When Sr3AsP (P3m1) is calculated with GGA-PBEsol, the cell volume V (5 atoms) is 152.7 Å³.
When HfPdAu2 (Pmn21) is calculated with r²SCAN, the cell volume V (8 atoms) is 137.0 Å³.
When Tl3Mn2HfSe6 (C2/m) is calculated with r2SCAN+rVV10, the cell volume V (24 atoms) is 591.1 Å³.
When SnWO4 (P2/c) is calculated with HSE, the cell volume V is 193.9 Å³ and the number of formula units Z is 2.
When Ca4SnBi4 (R3m) is calculated with r²SCAN, the cell volume V (hexagonal axes) is 1813 Å³, the number of atoms in the cell is 54 and the volume per atom is 33.57 Å³.
We ran r²SCAN on EuZnBi (P63/mmc) and found that its cell volume V (Z = 2) is 163.5 Å³ and its volume per atom is 27.24 Å³.
We ran GGA-PBEsol on Mn4Co2CuAuAl8 (Fmmm) and found that its cell volume V is 813.2 Å³ and its number of atoms in the cell is 64.
When Pb2ZrSnO6 (P4/mmm) is calculated with DFT-LDA, the cell volume V (Z = 1) is 135.7 Å³.